{"compound": "monoclinic ZnWO₄", "system": "O vacancy migration, ion charge: -2, path: the easiest that leads in all three directions", "method": "r²SCAN on a learned potential's paths", "Em (3D) [eV]": 2.61}
{"compound": "rhombohedral In₂S₃", "space_group": "No. 167", "system": "S diffusing interstitially, path: the easiest that leads in all three directions", "method": "r²SCAN on a learned potential's paths", "Em (3D) [eV]": 0.57}